Calculated properties

With rSCAN, we obtain for PbSnS2 in Amm2, orthorhombic a directionally averaged hole effective mass (harmonic mean) of 0.216 m0.

Calculations on O_F in rhombohedral dysprosium oxyfluoride with r2SCAN with HSE06 band edges yield an E_ZPL (electron capture, initial charge 0) of 5.43 eV, a Franck–Condon shift for electron capture at charge 0 of 1.37 eV, an average phonon energy for electron capture in charge state 0 of 44 meV, a Huang–Rhys factor S (lower bound, electron capture, q = 0) of 31.4, a configuration-coordinate crossing-point barrier for electron capture by the 0 charge state of 3.00 eV and a luminescence peak if a centre of charge 0 captures an electron radiatively of 4.06 eV.

Calculations on AuSnF6 in P-1, triclinic with r2SCAN+rVV10 yield an energy above hull (E_hull) of 29 meV per atom, a cohesive energy of 3.61 eV/atom, a crystal density of 6.25 g/cm³ and a ΔH_f (incl. SOC) of -2.030 eV/atom.

Calculations on Ba3Zn2Sb4 in C2/m, monoclinic with r2SCAN+rVV10 yield a Ba 5d partial density of states at the Fermi level per eV per Ba atom of 0.092, a Zn 3d partial density of states at the Fermi level per eV per Zn atom of 0.002, a Sb 5s partial density of states at the Fermi level per eV per Sb atom of 0.008 and a Sb 5p partial density of states at the Fermi level per eV per Sb atom of 0.13.

With r2SCAN meta-GGA, we obtain for the dilute limit of Si doping in Fe7Al in I4/mmm, tetragonal (remark: it replaces Al) a solution enthalpy at the solid solubility limit of 0.06 eV, a volume change of -2.5 Å³ per solute atom and a magnetic moment m of the solute of -0.1 Bohr magnetons.

Calculations on ordered TlAuSe1.5S0.5 in Amm2, orthorhombic with r2SCAN+SOC yield a DOS within ~0.2 eV of E_F of 0.046 states/eV per atom.

Calculations on Fe2Co in P-3m1 with r2SCAN meta-GGA yield an elastic constant C11 of 360 GPa, an elastic constant C12 of 126 GPa, an elastic constant C13 of 111 GPa, an elastic constant C33 of 357 GPa, an elastic constant C44 of 91.9 GPa and an elastic constant C14 of -31.1 GPa.

With HSE06 hybrid DFT, we obtain for Ca2Ga2O5 in Ima2 a calculated band-gap energy of 4.0 eV.

With r2SCAN+U+rVV10, we obtain for manganese iodide in P-3m1, trigonal a one-dimensional rms displacement of Mn atoms at 298 K of 0.143 angstrom and a one-dimensional rms displacement of I atoms at 298 K of 0.131 angstrom.

Calculations on electron transport in CdSiSb2 in I-42d, tetragonal with r2SCAN + spin-orbit coupling (remark: The undoped crystal's own electrons and holes change the coefficient by 10 μV/K or more up to 10¹⁸ per cm³ at 900 K, and the second set's often at heavier doping and lower temperature too. Those values hang on the gap, and on giving electrons and holes the same relaxation time. r2SCAN usually makes a gap too narrow. HSE06 gives these bands a gap of 0.84 eV) yield a thermoelectric power at 300 K and a carrier density of 1e+18 cm⁻³ of -157 μV K⁻¹, a thermoelectric power at 300 K and a carrier density of 1e+19 cm⁻³ of -134 μV K⁻¹ and a thermoelectric power at 300 K and a carrier density of 1e+20 cm⁻³ of -97 μV K⁻¹.

With HSE06 + spin-orbit coupling, we obtain for holes in sodium hexahydroxostannate in R-3, rhombohedral (remark: The holes are so heavy that they may hop rather than move in bands, which the calculation assumes) a peak τ-scaled power factor σS²/τ at 300 K of 14 ×10¹⁰ W/(m K² s), a peak τ-scaled power factor σS²/τ at 600 K of 13 ×10¹⁰ W/(m K² s) and a peak τ-scaled power factor σS²/τ at 900 K of 15 ×10¹⁰ W/(m K² s).

Calculations on RbTlCoI4 in P21/m, monoclinic with r2SCAN+U+rVV10 yield a band center ε_3d − E_VBM of occupied Co states of -3.51 eV, an I 5p orbital occupancy per atom of 5.5 and a band center ε_5p − E_VBM of occupied I states of -1.21 eV.

Calculations on Au2InSn in Pm with MACE-MPA-0 (machine-learned potential) (remark: without LO-TO splitting) yield a highest optical phonon frequency at Γ of 119 1/cm.

Calculations on PdAu5Zn6 in Cmmm with r2SCAN meta-GGA yield a density of states at the Fermi energy including spin-orbit interaction of 0.25 per eV per atom.

Calculations on CoHfF6 in C2/m with r2SCAN+U+rVV10 yield an effective mass of holes in the a direction of 13 m0.

Calculations on the (10-10) ZrTiGe surface in P-62m, hexagonal (6.1 Å thin film) with DFT (PBEsol) yield a γ_surf of 2.4 J m-2.

With r2SCAN meta-GGA, we obtain for HfZrAuN in Cmcm, orthorhombic a CIE L* of 79, a redness (a*) of -2, a colour coordinate b* of 8 and a colour coordinate C* (CIELAB) of 8.

Calculations on Al0.8125Ga0.1875As0.3125P0.6875/Hg0.25Zn0.25Cd0.5S on a (110) Ge substrate with HSE06 + spin-orbit coupling yield a valence band offset ΔE_v (positive if lower in Hg0.25Zn0.25Cd0.5S) of 0.605 eV, a calculated bandgap of Al0.8125Ga0.1875As0.3125P0.6875 of 1.985 eV and a calculated bandgap of Hg0.25Zn0.25Cd0.5S of 1.788 eV.

Calculations on the In_Si–Sb_Si complex in diamond cubic silicon with r2SCAN meta-GGA yield an E_bind ((In_Si-Sb_Si)⁰ formed from In_Si⁻ + Sb_Si⁺, > 0 is attractive) of 0.59 eV.

Calculations on DyCo2BC in I4mm, tetragonal with HSE12 yield a DOS within ~0.4 eV of E_F of 0.220 states/eV per atom, a spin polarisation near the Fermi level of 23.68 % and a largest on-site spin moment of 5.096 Bohr magnetons.

With r2SCAN+rVV10 with HSE06 band edges, we obtain for orthorhombic SrSnO3(001) with a hexagonal Ta4AlC3(0001) overlayer (remark: this method failed a lab check: a barrier's change between two metals on one substrate) an n-type SBH of 0.03 eV and a p-type SBH of 3.55 eV.

With HSE06 hybrid DFT, we obtain for ordered AgInS0.5Se1.5 in C2, monoclinic a volume of 27 A^3/atom.

Calculations on AgCuF6 in R-3, rhombohedral with r2SCAN meta-GGA yield a volume of 12 A^3/atom.

With r2SCAN's bands fitted to HSE06's (with spin-orbit coupling), we obtain for hafnium germanate in I41/a, tetragonal a HSE06+SOC band gap of the bands used of 6.23 eV.

With r2SCAN+U+rVV10 shifted to the HSE06 gap, we obtain for FrTiBr3 in C2/m, monoclinic a refractive index at 589 nm in a direction 11° from the a axis of 1.90, a real part of the refractive index at 589 nm with the electric field 11° off the b axis of 1.91 and a principal index of refraction at λ = 589 nm with vibration direction 3° from c of 2.09.

Calculations on Ba3Pd2Sb4 in C2/m, monoclinic with r2SCAN+rVV10 yield a CIE L* of 70, a redness (a*) of 0.00, a colour coordinate b* of 0.00 and a colour coordinate C* (CIELAB) of 1.

With G0W0 from r2SCAN, we obtain for ZrVO4 in P2/c, monoclinic (start: r²SCAN) an E_g (G0W0/r2SCAN) of 1.86 eV, a minimum spin-conserving direct band gap (r2SCAN+G0W0) of 1.95 eV, a CBM spin splitting (G0W0, r²SCAN starting point) of 0.00 eV and a valence band edge spin splitting (G0W0 on r2SCAN) of 0.00 eV.

Calculations on BaPtGe3 in I4mm with r2SCAN meta-GGA yield an ε_1 at 633 nm of 4.0 and an ε_2 at 633 nm of 17.

Calculations on Co4PdS5 in I-4, tetragonal (double counting: fixed, bands: pbesol, kelvin: 600) with PBEsol+DMFT at 600 K with a fixed double counting, paramagnetic yield a gap in the paramagnetic DMFT spectral function of 0.0 eV, a DMFT mass renormalization of 1.35, a γ_DMFT per f.u. of 27.9 mJ/(mol K²), a largest long-lived local moment along one axis in paramagnetic DMFT of 0.22 Bohr magnetons and a largest equal-time local moment along one axis in DMFT of 1.46 Bohr magnetons.

With r2SCAN meta-GGA, we obtain for Sc3Pd4Ge2Si2 in Immm an ε_1 at 633 nm of 6.5 and an ε_2 at 633 nm of 19.

With PET-OMat-S (machine-learned potential), we obtain for Hg3ZnSe2Te2 in R3m (remark: without LO-TO splitting) a highest optical phonon frequency at Γ of 171 1/cm.

Calculations on Na3In3SeS5 in P31m, trigonal (external pressure of 1 GPa) with PET-OMAD-S (machine-learned potential) yield a min. optical phonon freq. at Γ (imag. as negative) of 81.04 1/cm.